* orthorhombic Ni<sub>2</sub>PdSb (Pmmn): DFT-r2SCAN (remark: metallic, and in good metals electrons carry most of the heat) bulk over shear modulus 4.97, longitudinal sound speed 4.63 km/s, transverse sound speed 1.84 km/s, mean sound speed 2.09 km/s, Debye temperature 259 K, minimum lattice thermal conductivity 0.80 W/(m K)
* K2ReOCl5 (Pnma): r2SCAN+rVV10 bulk over shear modulus 1.81, longitudinal sound speed 3.10 km/s, transverse sound speed 1.75 km/s, mean sound speed 1.94 km/s, Debye temperature 201 K, minimum lattice thermal conductivity 0.44 W/(m K)
* tetragonal BaMg<sub>8</sub>Ag<sub>4</sub> (I4/mmm): DFT-r2SCAN (remark: metallic, and in good metals electrons carry most of the heat) bulk over shear modulus 3.11, longitudinal sound speed 3.94 km/s, transverse sound speed 1.87 km/s, mean sound speed 2.10 km/s, Debye temperature 223 K, minimum lattice thermal conductivity 0.54 W/(m K)
* La6In2Al (P-62m): DFT-r2SCAN (remark: metallic, and in good metals electrons carry most of the heat) bulk over shear modulus 2.79, longitudinal sound speed 3.14 km/s, transverse sound speed 1.55 km/s, mean sound speed 1.74 km/s, Debye temperature 160 K, minimum lattice thermal conductivity 0.33 W/(m K)
* SrPdPtBi2 (P21/m): r2SCAN+rVV10 (remark: metallic, and in good metals electrons carry most of the heat) bulk over shear modulus 4.61, longitudinal sound speed 3.10 km/s, transverse sound speed 1.27 km/s, mean sound speed 1.44 km/s, Debye temperature 146 K, minimum lattice thermal conductivity 0.37 W/(m K)
* monoclinic IrPt<sub>3</sub>Si<sub>4</sub> (Pm): DFT-r2SCAN (remark: metallic, and in good metals electrons carry most of the heat) bulk over shear modulus 2.30, longitudinal sound speed 5.10 km/s, transverse sound speed 2.68 km/s, mean sound speed 2.99 km/s, Debye temperature 363 K, minimum lattice thermal conductivity 0.96 W/(m K)
* tetragonal HfPd<sub>4</sub>Al<sub>5</sub> (P4/mmm): DFT-r2SCAN (remark: metallic, and in good metals electrons carry most of the heat) bulk over shear modulus 2.50, longitudinal sound speed 5.42 km/s, transverse sound speed 2.77 km/s, mean sound speed 3.10 km/s, Debye temperature 374 K, minimum lattice thermal conductivity 1.0 W/(m K)
* triclinic BaTi<sub>8</sub>O<sub>16</sub> (P-1): r2SCAN+U bulk over shear modulus 2.65, longitudinal sound speed 6.81 km/s, transverse sound speed 3.41 km/s, mean sound speed 3.83 km/s, Debye temperature 494 K, minimum lattice thermal conductivity 1.4 W/(m K)
* hexagonal BaGeSb (P-6m2): r2SCAN+rVV10 (remark: metallic, and in good metals electrons carry most of the heat) bulk over shear modulus 3.74, longitudinal sound speed 3.08 km/s, transverse sound speed 1.37 km/s, mean sound speed 1.54 km/s, Debye temperature 144 K, minimum lattice thermal conductivity 0.32 W/(m K)
* tetragonal ordered YGa<sub>2.5</sub>Al<sub>0.5</sub> (I4/mmm): DFT-r2SCAN (remark: metallic, and in good metals electrons carry most of the heat) bulk over shear modulus 1.57, longitudinal sound speed 4.76 km/s, transverse sound speed 2.79 km/s, mean sound speed 3.10 km/s, Debye temperature 345 K, minimum lattice thermal conductivity 0.81 W/(m K)
* tetragonal Y<sub>5</sub>Pt<sub>2</sub>Bi (I4/mcm): DFT-r2SCAN (remark: metallic, and in good metals electrons carry most of the heat) bulk over shear modulus 2.88, longitudinal sound speed 3.48 km/s, transverse sound speed 1.70 km/s, mean sound speed 1.90 km/s, Debye temperature 191 K, minimum lattice thermal conductivity 0.43 W/(m K)
* monoclinic Bi<sub>3</sub>AuS<sub>5</sub> (C2/m): r2SCAN+rVV10 bulk over shear modulus 3.12, longitudinal sound speed 3.06 km/s, transverse sound speed 1.45 km/s, mean sound speed 1.63 km/s, Debye temperature 166 K, minimum lattice thermal conductivity 0.39 W/(m K)
* Ca3V5O12 (C2/c): r2SCAN+U bulk over shear modulus 2.15, longitudinal sound speed 7.43 km/s, transverse sound speed 3.98 km/s, mean sound speed 4.44 km/s, Debye temperature 578 K, minimum lattice thermal conductivity 1.6 W/(m K)
* Cu2MgIn2S5 (Cm): DFT-r2SCAN bulk over shear modulus 2.78, longitudinal sound speed 4.97 km/s, transverse sound speed 2.45 km/s, mean sound speed 2.75 km/s, Debye temperature 294 K, minimum lattice thermal conductivity 0.71 W/(m K)
* triclinic Mg<sub>2</sub>In (P-1): DFT-r2SCAN (remark: metallic, and in good metals electrons carry most of the heat) bulk over shear modulus 2.38, longitudinal sound speed 4.18 km/s, transverse sound speed 2.17 km/s, mean sound speed 2.43 km/s, Debye temperature 256 K, minimum lattice thermal conductivity 0.60 W/(m K)
* orthorhombic UReB<sub>4</sub> (Cmmm): DFT-r2SCAN (remark: metallic, and in good metals electrons carry most of the heat) bulk over shear modulus 1.16, longitudinal sound speed 6.60 km/s, transverse sound speed 4.18 km/s, mean sound speed 4.60 km/s, Debye temperature 629 K, minimum lattice thermal conductivity 1.8 W/(m K)
* monoclinic C<sub>6</sub>H<sub>4</sub>CuN<sub>6</sub>O<sub>2</sub> (P2<sub>1</sub>/m): r2SCAN+rVV10 bulk over shear modulus 2.74, longitudinal sound speed 4.34 km/s, transverse sound speed 2.15 km/s, mean sound speed 2.41 km/s, Debye temperature 319 K, minimum lattice thermal conductivity 0.95 W/(m K)
* hexagonal LaPdSb (P6<sub>3</sub>mc): r2SCAN+rVV10 (remark: metallic, and in good metals electrons carry most of the heat) bulk over shear modulus 2.35, longitudinal sound speed 4.08 km/s, transverse sound speed 2.13 km/s, mean sound speed 2.38 km/s, Debye temperature 242 K, minimum lattice thermal conductivity 0.54 W/(m K)
* monoclinic Ca<sub>3</sub>Ga (P2<sub>1</sub>/m): DFT-r2SCAN (remark: metallic, and in good metals electrons carry most of the heat) bulk over shear modulus 1.95, longitudinal sound speed 4.14 km/s, transverse sound speed 2.28 km/s, mean sound speed 2.54 km/s, Debye temperature 232 K, minimum lattice thermal conductivity 0.45 W/(m K)
* orthorhombic LaAg<sub>4</sub>Al (Cmmm): DFT-r2SCAN (remark: metallic, and in good metals electrons carry most of the heat) bulk over shear modulus 2.49, longitudinal sound speed 4.09 km/s, transverse sound speed 2.09 km/s, mean sound speed 2.35 km/s, Debye temperature 255 K, minimum lattice thermal conductivity 0.61 W/(m K)
* hexagonal Cs<sub>6</sub>K<sub>3</sub>AlSb<sub>4</sub> (P6<sub>3</sub>/mmc): r2SCAN+rVV10 bulk over shear modulus 1.77, longitudinal sound speed 2.64 km/s, transverse sound speed 1.50 km/s, mean sound speed 1.67 km/s, Debye temperature 142 K, minimum lattice thermal conductivity 0.26 W/(m K)
* Zr9TiIn2 (P4/mmm): DFT-r2SCAN (remark: metallic, and in good metals electrons carry most of the heat) bulk over shear modulus 2.03, longitudinal sound speed 4.89 km/s, transverse sound speed 2.67 km/s, mean sound speed 2.98 km/s, Debye temperature 315 K, minimum lattice thermal conductivity 0.72 W/(m K)
* hexagonal Cs<sub>2</sub>NaC<sub>6</sub>N<sub>9</sub> (P6<sub>3</sub>/m): DFT-r2SCAN bulk over shear modulus 2.55, longitudinal sound speed 3.09 km/s, transverse sound speed 1.57 km/s, mean sound speed 1.76 km/s, Debye temperature 202 K, minimum lattice thermal conductivity 0.52 W/(m K)
* orthorhombic Zr<sub>4</sub>CoNi<sub>3</sub> (Pmm2): DFT-r2SCAN (remark: metallic, and in good metals electrons carry most of the heat) bulk over shear modulus 4.15, longitudinal sound speed 4.99 km/s, transverse sound speed 2.13 km/s, mean sound speed 2.41 km/s, Debye temperature 282 K, minimum lattice thermal conductivity 0.80 W/(m K)